Compound; Symmetry; System; Method; Remark; Result
Sr2HfS4; Pbam; -; r2SCAN+SOC; -; "intrinsic Seebeck coefficient along the a axis at 900 K 208 μV K⁻¹; intrinsic Seebeck coefficient along the b axis at 900 K 876 μV K⁻¹; intrinsic Scc(900 K) -686 μV K⁻¹"
Nd2MgSnO6; P21/c; -; r2SCAN; -; "elastic shear modulus 79.5 GPa; Young's modulus E 204 GPa; Poisson ratio 0.28; crystal density 6.92 g/cc; bulk modulus 156 GPa; elastic anisotropy (universal index) 0.14"
Ni2CrWO8; Pmma; -; Meep, on r2SCAN with the gap of HSE06; -; "wire-grid extinction ratio (ER) at λ = 193 nm 39.7 dB; TM transmittance of the wire-grid polarizer at 193 nm 29 %"
Ba2Zr7O16; R-3; at 300 K; r2SCAN; -; "κL,a 4.5 W/(m K); phonon thermal conductivity along b 4.5 W/(m K); LTC along the c-axis 5.9 W/(m K)"
MgAu2Ge; P21/m; -; r2SCAN; -; "Au 5d partial density of states at the Fermi level per eV per Au atom 0.085; Ge 4s partial density of states at the Fermi level per eV per Ge atom 0.067; Ge 4p partial density of states at the Fermi level per eV per Ge atom 0.56"
BaPdZn2Al; Imm2; at p = 2 GPa; PBEsol; without LO-TO splitting; highest Γ-point phonon frequency 286 cm⁻¹
hexagonal Sr3GaN3(0001) on rhombohedral Bi2GeTe4(0001); -; -; r2SCAN+rVV10; -; "work of separation 0.54 J m⁻²; shortest distance across the interface 2.97 angstrom"
La2Au4ZnGa3; C222; zirconium incorporated on the lanthanum sublattice, 1 of 6 replaced; PBEsol; -; DOS near EF (about ±0.4 eV) 0.553 states/eV per atom
Zn2AlCr3S8; R-3m; -; r2SCAN shifted to the HSE06 gap; -; "calculated optical absorption onset relative to Eg 0.24 eV; direct optical absorption onset E_onset at 10 μm⁻¹ 2.89 eV; α at 589 nm (direct transitions only) 0.00 per μm; ideal PCE at 0.5 μm absorber thickness (direct transitions only) 7.9 %"
HgMg3STe3; Amm2; -; r2SCAN; -; lowest zone-center optical phonon frequency (negative if imaginary) 11.14 cm⁻¹
NaGa5O8; P4332; -; HSE06; -; "calculated lowest direct bandgap 4.49 eV; calculated Eg^SOC 4.38 eV; crystal density 5.76 g/cc; energy above the lowest-energy combination of other phases 18 meV per atom"
HfZr3O8; P1; -; PBEsol; -; harmonic mean of the directional hole effective masses 1.900 mₑ
Zn2Sn3O8; C2/m; -; r2SCAN; has imaginary modes; "lowest phonon frequency ω_min (imaginary shown as negative) -44 cm⁻¹; high-frequency edge of the phonon DOS 697 cm⁻¹; highest LO phonon frequency at Γ 689 cm⁻¹"
CaNiO; P42/mmc; -; r2SCAN+rVV10; -; enthalpy of formation -1.6 eV/atom
Cs4SbBr; C2/c; -; r2SCAN+rVV10; -; volume 51 Å^3/atom
K4NaCl5; R-3m; -; r2SCAN+rVV10; -; "energy above the ground-state hull 12 meV per atom; crystal binding energy relative to isolated atoms 3.39 eV/atom; crystal density 2.08 g/cc"
Sc2GaGe(110); Amm2; -; r2SCAN; -; specific surface energy 1.2 J m⁻²
Tm3PbC; Pm-3m; -; r2SCAN; -; "absolute Raman efficiency of the dominant peak 0 ×10⁻⁹ per cm per sr; differential Raman cross section per unit volume summed over all lines 0 ×10⁻⁹ per cm per sr"
Li4P2O7; P-1; -; r2SCAN; -; "energy above the ground-state hull 0.0 meV per atom; crystal binding energy relative to isolated atoms 5.08 eV/atom; crystal density 2.37 g/cc"
ordered Sc0.25Al0.75N; P-43m; -; PET-MAD-S 1.6 (machine-learned potential); -; bulk elastic modulus 181 GPa
MnNi7; Fm-3m; -; r2SCAN; -; enthalpy of formation -0.1 eV/atom
Ta3Au; P4/mmm; -; r2SCAN; -; mean ε2 over 800–2500 nm (interband only, no Drude term) 44
BeS0.492Se0.508; F-43m; random alloy; r2SCAN; -; enthalpy of formation -1.1 eV/atom
amorphous Zr0.5Al0.28Hf0.16Nb0.06O1.89; -; -; r2SCAN+rVV10; a learned potential made the glass; "phonon heat capacity Cv(500 K) in the harmonic approximation 0.540 J/(g K); phonon heat capacity Cv(600 K) in the harmonic approximation 0.561 J/(g K)"
inverse spinel magnesium indium sulfide(103); Imma; -; r2SCAN; -; specific surface energy 0.6 J m⁻²
Ge5Sn3C6; Cm; -; PET-MAD-S 1.6 (machine-learned potential); -; lowest zone-center optical phonon frequency (negative if imaginary) 39.48 cm⁻¹
Ni3Sb2S2; I213; -; r2SCAN; metallic, and in good metals electrons carry most of the heat; "bulk modulus divided by modulus of rigidity 3.11; P-wave velocity VP 4.17 km s⁻¹; transverse sound velocity 1.98 km s⁻¹; mean sound velocity vm 2.22 km s⁻¹; θD 257 K; minimum lattice thermal conductivity 0.68 W/(m K)"
Ta2NbO7F; Cmmm; -; r2SCAN; -; "energy above the ground-state hull 11 meV per atom; crystal binding energy relative to isolated atoms 7.01 eV/atom; crystal density 7.33 g/cc; spin-orbit-corrected formation energy per atom -3.082 eV/atom"
Li8N2Se; I41md; vacancy on the nitrogen sublattice, at the defect's most favorable μ limit; r2SCAN with HSE06 band edges; -; E_form (EF at midgap) 0.79 eV
AgGa(SeO4)2; C2/m; electrons; HSE06+SOC; -; "(S²σ/τ)_max at T = 300 K 2.7 ×10¹⁰ W/(m K² s); (S²σ/τ)_max at T = 600 K 7.6 ×10¹⁰ W/(m K² s); (S²σ/τ)_max at T = 900 K 14 ×10¹⁰ W/(m K² s)"
potassium gallium hydride; Pnma; silicon incorporated on the gallium sublattice, equilibrated with the crystal's decomposition phases; r2SCAN with HSE06 band edges; -; "formation energy E_f of the defect with charge +1 for a Fermi level at the top of the valence band -3.26 eV; formation energy E_f of the defect with charge 0 for a Fermi level at the top of the valence band 1.39 eV; formation energy E_f of the defect with charge -1 for a Fermi level at the top of the valence band 5.83 eV"
AgIn2; Cmmm; -; r2SCAN; -; "Bader partial charge averaged over Ag sites -0.30 e; Bader partial charge averaged over In sites 0.15 e"